DFT results

* Bi4V2O11 (space group No. 2): r²SCAN average Bi Bader charge 2.02 e, average V Bader charge 2.26 e, average O Bader charge -1.15 e
* ordered InSe0.75S0.25 (space group No. 31): r2SCAN+rVV10 average In Bader charge 0.90 e, average Se Bader charge -0.88 e, average S Bader charge -0.98 e
* K2Ga3 (space group No. 139): r²SCAN average K Bader charge 0.73 e, average Ga Bader charge -0.49 e
* Rb2LiNbS4 (space group No. 2): r2SCAN+rVV10 average Rb Bader charge 0.83 e, average Li Bader charge 0.89 e, average Nb Bader charge 1.92 e, average S Bader charge -1.12 e
* Nb3Te2 (space group No. 11): r²SCAN average Nb Bader charge 0.57 e, average Te Bader charge -0.85 e
* B1 scandium mononitride: r²SCAN average Sc Bader charge 1.88 e, average N Bader charge -1.88 e
* TaNb6In (space group Pm-3): r²SCAN average Ta Bader charge -0.38 e, average Nb Bader charge 0.22 e, average In Bader charge -0.94 e
* Y2PdPt4Ga3 (space group P-4m2): r²SCAN average Y Bader charge 1.86 e, average Pd Bader charge -0.39 e, average Pt Bader charge -1.18 e, average Ga Bader charge 0.46 e
* Mn2P4O13 (space group No. 20): r2SCAN+U average Mn Bader charge 1.99 e, average P Bader charge 3.90 e, average O Bader charge -1.51 e
* GdNiCuSi2 (space group No. 119): r²SCAN average Gd Bader charge 1.58 e, average Ni Bader charge -0.52 e, average Cu Bader charge -0.35 e, average Si Bader charge -0.35 e
* Mg4Pt2GaSi (space group No. 187): r²SCAN average Mg Bader charge 1.56 e, average Pt Bader charge -3.08 e, average Ga Bader charge 0.00 e, average Si Bader charge -0.08 e
* C6H8Cl2CuN4 (space group No. 2): r2SCAN+rVV10 average Cu Bader charge 1.09 e, average C Bader charge 0.30 e, average N Bader charge -0.81 e, average H Bader charge 0.21 e, average Cl Bader charge -0.66 e